{"formula": "amorphous Si0.93Sr0.07O0.48N0.97", "xc": "r2SCAN+rVV10", "remark": "a learned potential made the glass; this method failed its lab check; its conductivities tend to be low", "Allen-Feldman thermal conductivity at 300 K [W/(m K)]": 1.14, "thermal diffusivity at 300 K [mm²/s]": 0.566}
{"formula": "amorphous SnO2/Al2O3-doped In2O3 (14.8 mol% SnO2 and 6.5 mol% Al2O3)", "xc": "r2SCAN+rVV10", "remark": "a learned potential made the glass; this method failed its lab check; its conductivities tend to be low", "Allen-Feldman thermal conductivity at 300 K [W/(m K)]": 0.799, "thermal diffusivity at 300 K [mm²/s]": 0.321}